Calculated properties

Q: What does r²SCAN give for YPd5Si (P4/mmm)?
A: The interband ε2 at 0.5 eV is 1.1, the interband ε2 at 0.75 eV is 5.4, the interband ε2 at 1 eV is 12, the interband ε2 at 1.25 eV is 25, the interband ε2 at 1.5 eV is 28 and the interband ε2 at 2 eV is 25.